Calculated properties

formula	space group	method	result
ZrWSeTe3	No. 156	rVV10	conventional cell volume (6 atoms) 166.1 Å³; volume per atom 27.69 Å³
Ag6TaNbS8	No. 115	r2SCAN+rVV10	volume of the unit cell 432.3 Å³; number of formula units Z 1; volume per atom 27.02 Å³
KTbPdO3	C2/m	DFT (r2SCAN)	unit cell volume (Z = 4) 356.6 Å³
Sr4HfTi2O10	No. 4	hybrid DFT (HSE06)	cell volume 447.8 Å³; number of formula units Z 2; volume per atom 13.17 Å³
Co3Cu3Al2	R-3m	DFT (PBEsol)	unit cell volume (hexagonal axes, 24 atoms) 274.0 Å³
Sn2OIF	No. 66	MS2	conventional cell volume 444.4 Å³; number of atoms in the cell 20
NiRu7	No. 225	MS0	unit cell volume 419.0 Å³; number of atoms in the cell 32
LiPbF3	No. 160	PET-MAD-S 1.6 (machine-learned potential)	unit cell volume (hexagonal axes, Z = 3) 182.3 Å³; volume per atom 12.16 Å³
ErTa7O19	P-6c2	DFT (r2SCAN)	volume of the unit cell 662.6 Å³; number of formula units Z 2; volume per atom 12.27 Å³
K4BaBi2	No. 166	DFT (r2SCAN)	unit-cell volume (hexagonal axes) 904.3 Å³; number of formula units Z 3
Ba2LuNbO6	No. 225	hybrid DFT (HSE06)	unit cell volume (Z = 4) 588.0 Å³
ordered Mg0.5Zn0.5S0.5Se0.5	No. 156	DFT (PBEsol)	unit cell volume 180.0 Å³; number of atoms in the cell 8; volume per atom 22.50 Å³